First-principles data

compound & space group & functional & remark & magnetic moment [μB per formula unit] \\
\hline
MoGeO$_{4}$ & I4$_{1}$md & DFT (PBEsol) & - & 1.58 \\
CoPt4Zn & P4/mmm & AM05 & - & 2.72 \\
TiCoNi & Imma & DFT (PBEsol) & - & 0.11 \\
Y$_{2}$PS & R$\bar{3}$m & DFT (r2SCAN) & - & 0.00 \\
Cs2PbTe3 & Pnma & r2SCAN+rVV10 & - & 0.00 \\
tetragonal Ni₂HoSi₃ & #139 & DFT (r2SCAN) & 4f moments left out; the magnetic order is undecided & 0.00 \\
Fr$_{2}$CuCl$_{5}$ & P4/mmm & MS0 & doubtful: the k-mesh, or the interpolation on it, may be too coarse; another spin order may be lower & 1.25 \\
Co$_{8}$RhPt & P4/m & optB88-vdW & another spin order may be lower & 14.52 \\
V$_{8}$O$_{15}$ & P$\bar{1}$ & DFT (r2SCAN) & - & 10.00 \\
Ti$_{2}$Co$_{3}$Al$_{2}$ & R3m & vdW-DF-cx & doubtful; another spin order may be lower & 0.54 \\
Mn$_{2}$NiGa$_{3}$ & P4/mmm & LAK & another spin order may be lower & 5.37 \\
RbKNbBr$_{6}$ & P$\bar{3}$1c & r2SCAN+rVV10 & - & 1.00 \\
MnCu$_{4}$Al$_{5}$ & P4/mmm & DFT (r2SCAN) & another spin order may be lower & 2.38 \\
gadolinium molybdate & C2/c & DFT (r2SCAN) & the magnetic order is undecided & 14.00 \\
Na$_{4}$AgCl$_{5}$ & I4/m & r2SCAN+rVV10 & - & 0.00 \\
Ba6Sr21O26 & Fm-3m & DFT (r2SCAN) & the magnetic order is undecided & 1.05 \\
Mn$_{6}$ZnSnN$_{2}$ & P4/mmm & DFT (r2SCAN) & another spin order may be lower & 20.58 \\
CoFe$_{2}$Cu$_{2}$ & P2/m & AM05 & another spin order may be lower & 6.73 \\
SrCaFe$_{2}$O$_{6}$ & P4/mmm & DFT-LDA & another spin order may be lower & 6.64 \\
Th2Al2B9 & I4/mmm & DFT (r2SCAN) & - & 0.00 \\
BaZrSb & P4/nmm & DFT (r2SCAN) & the magnetic order is undecided & 0.00 \\
Cu$_{2}$NiWS$_{5}$ & P3 & r2SCAN+rVV10 & the magnetic order is undecided & 0.50 \\
Dy$_{2}$Au$_{3}$Ga$_{5}$ & Cmc2$_{1}$ & DFT (r2SCAN) & 4f moments left out & 0.00 \\
Nb$_{2}$Fe & I4/mmm & DFT (r2SCAN) & - & 0.83 \\
Si$_{2}$OCl$_{6}$ & P2$_{1}$/c & r2SCAN+rVV10 & - & 0.00 \\
Cs3K2ThP3 & C2/m & r2SCAN+rVV10 & - & 0.00 \\
Co7Cu & C2/m & WC & another spin order may be lower & 11.30 \\
BaAu$_{3}$GaS$_{4}$ & Pnna & DFT (r2SCAN) & - & 0.00 \\
rhombohedral FeBi₂AlO₆ & #146 & DFT (r2SCAN) & other calculations of this phase find no net moment & 4.97 \\
Na$_{2}$Cd$_{3}$SnO$_{6}$ & Fddd & DFT (r2SCAN) & - & 0.00 \\
NiGaSn & P4/nmm & DFT (r2SCAN) & - & 0.00 \\
TiOsP & Pnma & DFT (PBE) & - & 0.00 \\